DFT results

Crystal, Space group, Case, Method, Remark, Result
W-Ni-Mg compound WNi3Mg2, "P4/mmm, no. 123", -, SevenNet-0 (machine-learned potential), doubtful: it relaxed to a cell whose proportions differ from the given one's by over 8%, minimum optical phonon frequency ω_min at the Γ point (imaginary modes negative) 81.80 cm⁻¹
RbAg2(CO3)2, P-1, -, DFT-r2SCAN, -, electric field gradient Vzz at Rb -7.75 ×10²¹ V/m²; asymmetry parameter of the electric field gradient at Rb 0.75; magnitude of the Rb quadrupole coupling constant 25.0 MHz; max. NQR freq. (Rb) 13.6 MHz; electric field gradient Vzz at Ag -7.24 ×10²¹ V/m²; asymmetry parameter of the electric field gradient at Ag 0.56
Sr-Sc-Hf-Pt compound SrScHfPt2, "I-4m2, no. 119", -, DFT-r2SCAN, -, Hf–Pt nearest-neighbor distance 2.70 Å; Sc–Pt nearest-neighbor distance 2.70 Å; Sr–Pt nearest-neighbor distance 3.50 Å
TiV5Ga2, P-4m2, -, DFT-r2SCAN, -, Im ε_inter at ħω = 0.5 eV 74; Im ε_inter at ħω = 0.75 eV 57; Im ε_inter at ħω = 1 eV 43; Im ε_inter at ħω = 1.25 eV 33; Im ε_inter at ħω = 1.5 eV 28; Im ε_inter at ħω = 2 eV 26
BaB2Se6, "Cmce, no. 64", negative charge carriers (e⁻), r2SCAN+SOC, -, Seebeck coefficient S at T = 900 K and doping concentration 1e+18 cm⁻³ -744 μV/K; Seebeck coefficient S at T = 900 K and doping concentration 1e+19 cm⁻³ -545 μV/K; Seebeck coefficient S at T = 900 K and doping concentration 1e+20 cm⁻³ -348 μV/K; Seebeck coefficient S at T = 900 K and doping concentration 1e+21 cm⁻³ -156 μV/K
Cr2TiO5, P-1, -, r2SCAN+U, -, net magnetic moment μ 0.00 Bohr magnetons per atom
tin silicide Sn3Si7, "I-4m2, no. 119", -0.5% (001) biaxial strain, DFT-r2SCAN, -, density of states N(E) averaged over approximately EF ± 0.2 eV 0.116 states/eV per atom; E(ε) − E(0) 0.498 meV per atom; half-trace of the in-plane stress tensor (compression negative) -0.678 GPa
double perovskite Sr2MgMoO6, "I4/m, no. 87", Li on the Sr site, r2SCAN with HSE06 band edges, further charges may be stable, unpaired electron count at charge +2 1; unpaired electron count at charge -1 0.00